Crystal, Symmetry, Method, Lowest zone-center optical phonon frequency (negative if imaginary) [cm⁻¹], Average linear CTE at 300 K [ppm/°C], Overall Grueneisen parameter (T = 300 K), C_p at 300 K [J/(mol K)], Entropy at 298.15 K [J/(mol K)]
ordered Si0.5Ge0.5, #24, DFT-PBEsol, 93.90, 3.668, 0.531, 21.59, 25.91